Computed values

Calculations on amorphous Ge36As30Te34 with r2SCAN+rVV10 (remark: a learned potential made the glass) yield a specific mass of 5.29 g/cm3.
With r2SCAN+rVV10, we obtain for melt-quenched amorphous TiO$_{2}$–TeO$_{2}$ (42 mol% TiO$_{2}$, 58 mol% TeO$_{2}$) (remark: a learned potential made the glass) a gravimetric density of 4.902 g/cm3, a Young's modulus of 60.526 GPa, an average cation coordination of 4.530, a bond length averaged over all bonds of 1.941 Å and an energy of formation from the elements of -2.014 eV per atom.
Calculations on Cs2PdAs2 (Cmcm) with r2SCAN+rVV10 yield a volumetric mass density of 5.22 g/cm3, an energy relative to the most stable decomposition products of -74 meV atom⁻¹ and an E$_{coh}$ per atom of 3.08 eV per atom.
With r2SCAN meta-GGA, we obtain for orthorhombic BeSc$_{4}$B$_{6}$ (Cmmm, No. 65) a volumetric mass density of 3.43 g/cm3, an E$_{coh}$ per atom of 5.89 eV per atom and a DOS at E$_{F}$ of 0.356 per eV per atom.
With r2SCAN+rVV10, we obtain for melt-quenched amorphous HfO$_{2}$–Al$_{2}$O$_{3}$–ZrO$_{2}$ (69 mol% HfO$_{2}$, 17 mol% Al$_{2}$O$_{3}$, 14 mol% ZrO$_{2}$) (remark: a learned potential made the glass) a specific mass of 7.53 g/cm3.
With r2SCAN meta-GGA, we obtain for orthorhombic TiSc$_{3}$N$_{4}$ (Cmmm, No. 65) a volumetric mass density of 4.60 g/cm3, an energy relative to the most stable decomposition products of 3 meV atom⁻¹, an E$_{coh}$ per atom of 6.60 eV per atom and a DOS at E$_{F}$ of 0.17 per eV per atom.
Calculations on amorphous Hf59Al36Zr5 oxide with r2SCAN+rVV10 (remark: a learned potential made the glass) yield a gravimetric density of 7.456 g/cm3, a Young's modulus of 160.095 GPa, an average cation coordination of 5.838, a bond length averaged over all bonds of 2.028 Å and an energy of formation from the elements of -3.547 eV per atom.
With r2SCAN meta-GGA, we obtain for cubic Ni$_{3}$MnN (Pm$\bar{3}$m, No. 221) a volumetric mass density of 7.66 g/cm3, an E$_{coh}$ per atom of 4.54 eV per atom and a DOS at E$_{F}$ of 0.728 per eV per atom.
With r2SCAN meta-GGA, we obtain for tetragonal BiPt$_{2}$Sc$_{2}$Sb (P$\bar{4}$m2, No. 115) a volumetric mass density of 10.16 g/cm3, an avg. NN distance r$_{NN}$ of 2.770 Å, a mean interatomic distance between antimony and its 4 nearest neighbouring atoms of 2.744 Å and a mean interatomic distance between bismuth and its 4 nearest neighbouring atoms of 2.820 Å.
With r2SCAN meta-GGA, we obtain for pyrochlore lutetium stannate a volumetric mass density of 8.50 g/cm3, an energy relative to the most stable decomposition products of -18 meV atom⁻¹ and an E$_{coh}$ per atom of 5.98 eV per atom.
With r2SCAN meta-GGA, we obtain for Hg4ZnS4Se (R3m) a volumetric mass density of 7.017 g/cm3, an avg. NN distance r$_{NN}$ of 2.502 Å, a cell length a of 4.154 Å, a cell length c of 51.08 Å and a Hg-site bond length averaged over the 4 nearest neighbours of 2.569 Å.
With r2SCAN meta-GGA, we obtain for orthorhombic Cu$_{3}$AsSeS$_{3}$ (Amm2, No. 38) a volumetric mass density of 4.843 g/cm3, an avg. NN distance r$_{NN}$ of 2.284 Å, a cell length a of 7.513 Å, a unit-cell parameter b of 7.571 Å and a cell length c of 10.62 Å.
Calculations on BiSc3Ge6Se12 (C2/m) with r2SCAN+rVV10 yield a volumetric mass density of 5.35 g/cm3 and an E$_{coh}$ per atom of 4.07 eV per atom.
With r2SCAN meta-GGA, we obtain for tetragonal ordered CdTe$_{0.8}$S$_{0.2}$ (I$\bar{4}$, No. 82) a volumetric mass density of 5.57 g/cm3, an energy relative to the most stable decomposition products of 13 meV atom⁻¹ and an E$_{coh}$ per atom of 2.34 eV per atom.
Calculations on monoclinic Mn$_{2}$TlS$_{4}$ (P2/m, No. 10) with HSEsol yield a volumetric mass density of 4.64 g/cm3 and an energy relative to the most stable decomposition products of 121 meV atom⁻¹.
Calculations on orthorhombic Ni$_{2}$Nb (Immm, No. 71) with r2SCAN meta-GGA yield a volumetric mass density of 9.063 g/cm3, an avg. NN distance r$_{NN}$ of 2.571 Å, a cell length a of 2.804 Å, a unit-cell parameter b of 3.488 Å, a cell length c of 7.878 Å and a Ni-site bond length averaged over the 12 nearest neighbours of 2.632 Å.
Calculations on monoclinic sodium aluminum double tungstate (NaAlW$_{2}$O$_{8}$) (C2/c, No. 15) with r2SCAN+U yield a volumetric mass density of 5.40 g/cm3 and an energy relative to the most stable decomposition products of 29 meV atom⁻¹.
Calculations on orthorhombic GeSeS (I2$_{1}$2$_{1}$2$_{1}$, No. 24) with r2SCAN meta-GGA yield a volumetric mass density of 3.87 g/cm3, an energy relative to the most stable decomposition products of 10 meV atom⁻¹ and an E$_{coh}$ per atom of 3.47 eV per atom. As measured, GeSeS (β) has a density of 3.6 g/cm³ (after shock compression).
Calculations on trigonal Si$_{8}$Sb$_{6}$As$_{8}$Te$_{9}$ (P312, No. 149) with rev-vdW-DF2 yield a volumetric mass density of 5.02 g/cm3 and an energy relative to the most stable decomposition products of 23 meV atom⁻¹.
Calculations on cubic Ta$_{3}$FeN$_{6}$ (Ia$\bar{3}$, No. 206) with r2SCAN+rVV10 yield a volumetric mass density of 10.04 g/cm3, an energy relative to the most stable decomposition products of 74 meV atom⁻¹ and an E$_{coh}$ per atom of 6.89 eV per atom.
Calculations on cubic AlSc$_{3}$O (Pm$\bar{3}$m, No. 221) with DFT (PBEsol) yield a volumetric mass density of 3.62 g/cm3, an energy relative to the most stable decomposition products of -65 meV atom⁻¹ and a DOS at E$_{F}$ of 0.63 per eV per atom.
With r2SCAN meta-GGA, we obtain for Ba3Nb16O23 (Cmmm) a volumetric mass density of 6.90 g/cm3, an energy relative to the most stable decomposition products of -6 meV atom⁻¹, an E$_{coh}$ per atom of 6.78 eV per atom and a DOS at E$_{F}$ of 0.17 per eV per atom.
Calculations on orthorhombic WHfSi (Pnma, No. 62) with r2SCAN meta-GGA yield a volumetric mass density of 13.15 g/cm3, an energy relative to the most stable decomposition products of -34 meV atom⁻¹, an E$_{coh}$ per atom of 6.99 eV per atom and a DOS at E$_{F}$ of 0.36 per eV per atom.
Calculations on liberite (lithium beryllium silicate) with r2SCAN+rVV10 yield a volumetric mass density of 2.73 g/cm3, an energy relative to the most stable decomposition products of -38 meV atom⁻¹ and an E$_{coh}$ per atom of 5.77 eV per atom. As measured, it has a density of 2.69 g/cm³ (liberite, measured specific gravity).